compound; symmetry; system; theory; remark; result
BaMg2NiZn; P4/mmm, no. 123; -; DFT (r2SCAN); -; volume 23.9 Å^3/atom
O2Ta; Pbca, no. 61; -; DFT (r2SCAN); -; "one-dimensional rms displacement of Ta atoms at 0 K 0.026 Å; one-dimensional rms displacement of O atoms at 0 K 0.053 Å"
SiTe; Cm, no. 8; -; rVV10; -; volume 31.1 Å^3/atom
Co2RhZr3; P4/mmm, no. 123; -; DFT (r2SCAN); metallic, and in good metals electrons carry most of the heat; "bulk modulus divided by modulus of rigidity 2.53; compressional wave velocity 5.28 km s⁻¹; transverse acoustic velocity 2.69 km s⁻¹; average acoustic velocity 3.01 km s⁻¹; Debye temp. 349 K; minimum lattice thermal conductivity 0.90 W/mK"
LaO12Y7; C2/c, no. 15; -; DFT (r2SCAN); -; "E above hull 13 meV atom⁻¹; atomisation energy per atom 7.18 eV atom⁻¹; crystal density 5.16 g/cm³"
(110)-oriented BaNiO2 surface; Pnma, no. 62; nonmagnetic calculation; r²SCAN+rVV10; -; surface ionization potential 1.52 eV
Rh2TaTi; P4/mmm, no. 123; -; DFT (r2SCAN); -; "average volume of titanium atoms by Bader partitioning 8.8 Å3; average volume of tantalum atoms by Bader partitioning 14.7 Å3; average volume of rhodium atoms by Bader partitioning 18.5 Å3"
C6H6CuN2O4; C2/c, no. 15; -; r²SCAN+rVV10; -; "rms vibrational amplitude of O in the a direction at 298 K 0.162 Å; b-axis RMS displacement of O at 298 K 0.142 Å; O c-axis RMS displacement at 298 K 0.126 Å; rms vibrational amplitude of N in the a direction at 298 K 0.106 Å; b-axis RMS displacement of N at 298 K 0.111 Å; N c-axis RMS displacement at 298 K 0.153 Å"
C6H6N4NiS2; P2_12_12_1, no. 19; -; hybrid DFT (HSE06); -; theoretical band-gap energy 3.83 eV
Ba2ZnSi3; Fmmm; Al substituting for Zn, 1 in 4; r²SCAN-L; doubtful: it includes the strain energy of another functional's geometry; substitution energy E_sub 0.26 eV
Co2GePt2Si; P4mm, no. 99; -; DFT (r2SCAN); -; "magnitude of the spin contribution to the cobalt magnetic moment in the presence of SOC 0.97 Bohr magnetons; total spin magnetization with SOC 1.74 μB per formula unit"
Ag2CoY8; C2/m, no. 12; ε_[001] = -0.75%, uniaxial; DFT (PBEsol); -; "DOS near E_F (about ±0.4 eV) 0.982 states/eV per atom; energy difference ΔE with respect to the unstrained lattice 0.278 meV atom⁻¹; stress along the uniaxial loading direction (positive for tension) -0.457 GPa"
ordered RbCd0.5Zn0.5Sb; P-6m2, no. 187; -; BEEF-vdW; -; bulk elastic modulus 20 GPa
PaCuGe; P-6m2; -; DFT (r2SCAN); -; heat of formation -0.41 eV atom⁻¹
CoGaMg; Imma, no. 74; -; DFT (r2SCAN); -; "C44 81.2 GPa; C55 77.8 GPa; C66 49.8 GPa"
ordered Mg0.5Cd0.5Se; P-4m2, no. 115; -; r²SCAN+rVV10; -; "frequency of the lowest Γ-point optical mode 59 cm⁻¹; wavenumber of the highest vibrational mode at the Brillouin zone center with TO–LO splitting 322 cm⁻¹"
Hf2PdZr2; C2/m, no. 12; -; DFT (r2SCAN); -; "first-neighbor distance r(Hf–Pd) 2.86 Å; first-neighbor distance r(Zr–Pd) 2.91 Å"
Au4Sb3SnSr2; P-4m2, no. 115; -; r²SCAN+rVV10; -; "occupation n_5d per Au atom 9.7; centre of gravity of the occupied Au 5d states with respect to the Fermi energy -5.09 eV; occupation n_5s per Sn atom 1.7; centre of gravity of the occupied Sn 5s states with respect to the Fermi energy -7.07 eV; occupation n_5p per Sn atom 2.9; centre of gravity of the occupied Sn 5p states with respect to the Fermi energy -3.30 eV"
ordered SnS0.2Se1.8; P3m1, no. 156; -; optB88-vdW; -; theoretical band-gap energy 0.59 eV
AgCuMg6; I4/mmm, no. 139; -; DFT (r2SCAN); -; "C11 106 GPa; C12 11.5 GPa; C13 44.2 GPa; C33 47.7 GPa; C44 50.2 GPa; C66 18.1 GPa"
InKS2; C2/c, no. 15; structure from r2SCAN with the rVV10 vdW correction; G₀W₀@HSE06; -; theoretical band-gap energy 4.11 eV
IrNZr6; P-1, no. 2; -; DFT (r2SCAN); -; "DOS at E_F with SOC 0.53 per eV per atom; binding energy per atom relative to free atoms (SOC included) 6.32 eV atom⁻¹"
Mo3P; I-42m; (101) surface, ending in half a plane of P over Mo; DFT (r2SCAN); -; specific surface energy 2.52 J/m²
Cl6LiSc2; R3, no. 146; -; DFT (r2SCAN); -; "effective mass of holes in the a–b plane 6.3 mₑ; m*_h,∥c 1.4 mₑ"